formula & symmetry & system & functional & result \\
\hline
BaAu2(SO4)4 & C2/m & at T = 600 K & r²SCAN & median speed (heat carriers along the best direction) 1.8 km/s \\
AgZnPdF6 & C2/c & at T = 300 K & r²SCAN & median speed (heat carriers along the best direction) 1.3 km/s; median lifetime (heat carriers along the best direction) 3.7 ps \\
AgScP2O7 & C2 & at 300 K & r²SCAN & median speed (heat carriers) 2.6 km/s \\
MoO(PO4) & P4/n & at T = 600 K & r2SCAN+U+rVV10 & median speed (heat carriers along the best direction) 2.7 km/s; median lifetime (heat carriers along the best direction) 6.1 ps \\
matlockite-type GdOCl & - & at T = 600 K & r²SCAN & median speed (heat carriers along the worst direction) 1.2 km/s; median lifetime (heat carriers along the worst direction) 2.7 ps \\
CsPr(SO4)2 & Pnna & at T = 300 K & r²SCAN & median speed (heat carriers along the best direction) 1.5 km/s; median lifetime (heat carriers along the best direction) 5.4 ps \\
Co3(C2O4)(SeO3)2 & C2/m & at T = 600 K & r2SCAN+U & median speed (heat carriers along the worst direction) 1.6 km/s; median lifetime (heat carriers along the worst direction) 2.9 ps \\
AgIn5Se8 & P-42m & at T = 600 K & r2SCAN+rVV10 & median speed (heat carriers along the worst direction) 1.1 km/s; median lifetime (heat carriers along the worst direction) 28 ps \\
CuS2O7 & P-1 & at T = 300 K & r²SCAN & median speed (heat carriers along the worst direction) 1.5 km/s; median lifetime (heat carriers along the worst direction) 3.8 ps \\
Ag2NiF4 & Pbam & at T = 300 K & r2SCAN+U & median speed (heat carriers along the best direction) 1.5 km/s; median lifetime (heat carriers along the best direction) 0.96 ps \\
TeSe2 & C2 & at T = 300 K & r2SCAN+rVV10 & median speed (heat carriers along the best direction) 1.6 km/s; median lifetime (heat carriers along the best direction) 9.8 ps \\
MnTeSe4 & C2/m & at T = 300 K & r2SCAN+rVV10 & median speed (heat carriers along the best direction) 1.6 km/s; median lifetime (heat carriers along the best direction) 11 ps \\
Sr4PBr5 & C2/m & at T = 300 K & r2SCAN+rVV10 & median speed (heat carriers along the worst direction) 0.92 km/s; median lifetime (heat carriers along the worst direction) 6.9 ps \\
LaB3O6 & C2/c & at 300 K & r²SCAN & median speed (heat carriers along the best direction) 3.1 km/s; median lifetime (heat carriers along the best direction) 2.7 ps \\
Ca2GaGeN & P21/m & at T = 300 K & r²SCAN & median speed (heat carriers along the worst direction) 2.0 km/s; median lifetime (heat carriers along the worst direction) 20 ps \\
NaHoSe2 & R-3m & at T = 300 K & r2SCAN+rVV10 & median speed (heat carriers along the worst direction) 1.0 km/s; median lifetime (heat carriers along the worst direction) 12 ps \\
BaGaAlS4 & P4/nbm & at T = 300 K & r2SCAN+rVV10 & median speed (heat carriers along the worst direction) 1.6 km/s; median lifetime (heat carriers along the worst direction) 17 ps \\
CsMnP & P4/nmm & at T = 600 K & r2SCAN+rVV10 & median speed (heat carriers along the worst direction) 0.89 km/s; median lifetime (heat carriers along the worst direction) 9.5 ps \\
NaScS2 & R-3m & at T = 300 K & r²SCAN & median speed (heat carriers along the best direction) 2.2 km/s; median lifetime (heat carriers along the best direction) 4.3 ps \\
MoSeS & P-3m1 & at T = 300 K & r2SCAN+rVV10 & median speed (heat carriers along the worst direction) 1.4 km/s; median lifetime (heat carriers along the worst direction) 72 ps \\
Mn(CO3)2 & P21/c & at 600 K & r2SCAN+U & median speed (heat carriers along the worst direction) 2.1 km/s; median lifetime (heat carriers along the worst direction) 3.8 ps \\
MnSb2O6 & P-31m & at T = 300 K & r2SCAN+U & median speed (heat carriers along the best direction) 2.7 km/s; median lifetime (heat carriers along the best direction) 12 ps \\
KAgTe & P63/mmc & at T = 300 K & r2SCAN+rVV10 & median speed (heat carriers along the best direction) 1.6 km/s; median lifetime (heat carriers along the best direction) 12 ps \\